Crystal & Space group & Functional & Result \\
\hline
β-GaSe & - & PBE+D3(BJ) & unit cell volume (8 atoms) 195.4 Å³; volume per atom 24.42 Å³ \\
Ra3RuO7 & P4/mbm & r²SCAN & unit cell volume (Z = 2) 366.7 Å³; volume per atom 16.67 Å³ \\
FrK3I4 & Cmmm, No. 65 & r²SCAN+SOC & unit cell volume 787.2 Å³; number of formula units Z 2 \\
LiCa2AlSe4 & I-4, No. 82 & rSCAN & unit cell volume 460.1 Å³; number of atoms in the cell 16 \\